Simulation summary

Crystal & Symmetry & Case & Theory & Result \\
\hline
La2NiAu2 & C2/m & - & r²SCAN & energy above hull 30 meV/atom; cohesive energy 4.58 eV/atom; states at Fermi level 0.54 per eV per atom; unenhanced Sommerfeld coefficient 6.40 mJ/(mol K²); density 10.02 g/cm³; formation energy with spin-orbit coupling -0.732 eV/atom \\
WTaSeS$_{3}$ & Pm & - & r2SCAN+rVV10 & energy above hull 13 meV/atom; cohesive energy 5.76 eV/atom; states at Fermi level 0.34 per eV per atom; unenhanced Sommerfeld coefficient 4.86 mJ/(mol K²); density 7.70 g/cm³; formation energy with spin-orbit coupling -0.974 eV/atom \\
Au$_{8}$Cu$_{4}$Sr & I4/mmm & - & r²SCAN & energy above hull 5 meV/atom; cohesive energy 3.69 eV/atom; states at Fermi level 0.25 per eV per atom; unenhanced Sommerfeld coefficient 7.5 mJ/(mol K²); density 14.4 g/cm³; formation energy with spin-orbit coupling -0.248 eV/atom \\
VZr$_{3}$Se$_{8}$ & R$\bar{3}$m & 2D slab, 1 layer thick & PBEsol+DMFT & electronic heat capacity coefficient γ 38.11 mJ/(mol K²) \\